| Formula | Symmetry | Case | Functional | Frequency below which heat is carried in 100 nm grains (50%) [cm-1] | Frequency below which heat is carried in 100 nm grains (90%) [cm-1] |
|---|---|---|---|---|---|
| MnAuO3 | P21/m | at 300 K | r²SCAN+U | 90 | 269 |
| Ti3Cu2O8 | C2/m | 300 K | r²SCAN | 88 | 263 |